Calculated properties

With r²SCAN+rVV10, we obtain for SnGe2Te3 [Immm, orthorhombic] a formation energy of -0.09 eV atom⁻¹.

Calculations on Ca2Y3Ni10Al2 [Imm2, orthorhombic] with r²SCAN yield a formation energy of -0.32 eV atom⁻¹.